Computed values

We ran PBE+D3 on Zn3CdSeSTe2 (space group Cm, no. 8) and found that its volume of the conventional unit cell is 413.8 Å³ and its number of formula units Z is 2.
We ran r2SCAN on GaScY2C2O2 (space group P2/m, no. 10) and found that its volume of the conventional unit cell (16 atoms) is 234.8 Å³.
We ran LDA on A15 Mo3Ge (space group Pm-3n, no. 223) and found that its volume of the conventional unit cell (8 atoms) is 115.5 Å³ and its volume per atom is 14.44 Å³.
When Li3TbAs2 (space group P-3m1) is calculated with r2SCAN, the volume of the conventional unit cell is 105.2 Å³ and the number of atoms in the cell is 6.